Computed values

According to DFT (r2SCAN), ScB3O6 [C2, #5] has a main component Vzz of the EFG tensor at Sc of -3.95 ×10²¹ V/m², a η of the EFG at Sc of 0.36, a magnitude of CQ(Sc) of 21.0 MHz and a highest Sc NQR frequency of 4.44 MHz.

According to DD-RSH-CAM, a substitutional Nb impurity at the Zr site (Nb_Zr) in tetragonal perovskite ZrSrO3 (remark: The perfect crystal gains by a distortion that a defect or a carrier set off in another calculation, so it is probably unstable at 0 K, and these numbers are for the undistorted form) has a (+/0) defect level above the top of the valence band of 4.82 eV, a (+/0) defect level below the bottom of the conduction band of 1.66 eV, a (0/-) defect level above the top of the valence band of 5.43 eV, a (0/-) defect level below the bottom of the conduction band of 1.05 eV, a (-/2-) defect level above the top of the valence band of 6.12 eV and a (-/2-) defect level below the bottom of the conduction band of 0.37 eV.

At the r2SCAN+U level, a (010)-oriented Ni3B2O6 surface [Pnnm, #58] (top layer O, then half a layer of B, 2 O and 3 Ni, from the bulk band edges) shows a VBM depth below vacuum of 8.25 eV.

According to DFT (r2SCAN), the lanthanum gallium selenide LaGaSe2 [Cmcm, #63] has a bulk modulus K of 59 GPa.

At the r2SCAN with HSE06's shift level, glassy As0.39Se0.61 (remark: a learned potential made the glass) shows an index of refraction at 1550 nm of 2.895.

According to r2SCAN+U, the barium thulium nickel oxide BaTm2NiO5 [Immm, #71] (at 300 K) has a lattice thermal conductivity along the a axis of 3.8 W/m·K, a phonon thermal conductivity along b of 3.8 W/m·K and a κL along c of 2.9 W/m·K.

At the DFT (r2SCAN) level, Sr2MgAu3Al4 [P-4m2] shows a total DOS at the Fermi energy calculated with SOC of 0.43 per eV per atom.

According to r2SCAN+U+rVV10, the cesium mercury molybdenum chloride CsHgMoCl6 [P312, #149] has an electron effective mass in the ab plane of 1.5 m₀ and an electron effective mass along c of 2.4 m₀.

At the r2SCAN+rVV10 level, MgB2O4 [C2/c] shows a volume per atom of 7.8 Å³ per atom.

At the DFT (r2SCAN) level, the Mg-Pd-Bi compound Mg2Pd2Bi [P4/mbm, #127] (remark: metallic, and in good metals electrons carry most of the heat) shows a bulk modulus divided by modulus of rigidity of 2.90, a longitudinal sound velocity of 3.88 km s⁻¹, a transverse speed of sound of 1.88 km s⁻¹, a Debye-averaged speed of sound of 2.12 km s⁻¹, a TD of 237 K and a minimum phonon thermal conductivity of 0.60 W/m·K.

According to DFT (r2SCAN), the (110) surface plane of zinc ruthenium oxide ZnRuO4 [P2/c, #13] (top layer 2 O, then ZnRu) has an azimuthally averaged tensile surface stress of -0.1 N/m.

At the DFT (r2SCAN) level, YbNiAl2 [Cmcm] (remark: metallic, and in good metals electrons carry most of the heat) shows a bulk modulus divided by modulus of rigidity of 1.55, a longitudinal sound velocity of 4.66 km s⁻¹, a transverse speed of sound of 2.75 km s⁻¹, a Debye-averaged speed of sound of 3.04 km s⁻¹, a TD of 349 K and a minimum phonon thermal conductivity of 0.84 W/m·K.

According to DFT (PBEsol), Ge3Si7 [Imm2, #44] (on the lattice of Sn3Si7) has a wavenumber of the lowest-lying optical phonon at the Brillouin zone centre (negative if imaginary) of 77.84 cm-1.

According to DFT (r2SCAN), the Ca-Rh-Al compound CaRh2Al8 [Pbam, #55] has a main component Vzz of the EFG tensor at Ca of -1.58 ×10²¹ V/m², a η of the EFG at Ca of 0.68, a magnitude of CQ(Ca) of 1.56 MHz and a highest Ca NQR frequency of 0.317 MHz.

According to DFT (r2SCAN), CdMgSi2As4 [I-4, #82] has a hull distance of 0.0 meV/atom, an atomization energy per atom of 3.26 eV/atom and a mass per unit volume of 4.32 g/cm3.

At the DFT (r2SCAN) level, Ca(OH)At [C2/m] shows a NN O–H separation of 0.97 Å, a NN Ca–O separation of 2.32 Å and a NN H–At separation of 3.07 Å.

According to r2SCAN+rVV10, C2H3K2O5P [P2_1/c, #14] (at 300 K) has a frequency at 50% cumulative lattice thermal conductivity of 39 cm-1 and a frequency at 90% cumulative lattice thermal conductivity of 137 cm-1.

According to DFT (r2SCAN), the Gd/BAs(001) interface has an interfacial energy per unit area (γ_int) of -2.10 J m-2.

At the GAM level, the Ni-Ga compound Ni5Ga6 [Immm, #71] (remark: doubtful: it includes the strain energy of another functional's geometry) shows a formation energy per atom of -0.57 eV/atom.

At the r2SCAN+U+rVV10 level, the potassium copper hafnium bromide KCu2HfBr8 [P-1, #2] shows a volume per atom of 29.9 Å³ per atom.

At the DFT (r2SCAN) level, BaIn4Ge2 [P42/mnm] shows a main component Vzz of the EFG tensor at Ba of -2.57 ×10²¹ V/m², a η of the EFG at Ba of 0.14, a magnitude of CQ(Ba) of 14.7 MHz, a highest Ba NQR frequency of 7.36 MHz, a main component Vzz of the EFG tensor at In of -4.18 ×10²¹ V/m² and a η of the EFG at In of 0.14.

At the DFT (r2SCAN) level, CoIrGaAl [F-43m] shows a real part of the relative permittivity at 633 nm of -3.6 and an imaginary part of the relative permittivity at 633 nm of 21.

According to r2SCAN+rVV10, the potassium neptunium hafnium selenide K2Np2HfSe6 [C2/m, #12] has a total magnetic moment per atom of 0.73 Bohr magnetons per atom.

According to r2SCAN+D3(BJ)-ATM, a two-dimensional crystal of Ga5InSe5S [Cm, #8] (1 layer) has a cleavage energy Ecl of 0.22 J m-2.